At the DFT (r2SCAN) level, Hf₂Se₃ [C2/c, monoclinic] shows an atomic volume of 22.4 Å³ per atom.
According to DFT (r2SCAN), MgZnGeO₄ [P4₁22, tetragonal] has an atomic volume of 10.2 Å³ per atom.
According to r2SCAN+rVV10, RbLiCdS₂ [I-4m2, tetragonal] has an atomic volume of 23.8 Å³ per atom.
At the HISS+SOC level, Mg2PbZnSe4 [I-42m] shows an atomic volume of 28.0 Å³ per atom.